Simulation summary

1. Y2Re4Si2BC [C2/m, monoclinic]: RPBE unit-cell volume (20 atoms) 324.7 Å³, volume per atom 16.23 Å³
2. Y2HfIr3 [P4/mmm, tetragonal]: PET-MAD-S 1.6 (machine-learned potential) conventional cell volume (Z = 1) 115.2 Å³
3. KPd5 [P6/mmm]: r2SCAN unit cell volume 111.3 Å³, number of atoms in the cell 6
4. Ti2Rh [Cmcm, orthorhombic]: r2SCAN unit-cell volume 182.9 Å³, number of atoms in the cell 12, volume per atom 15.24 Å³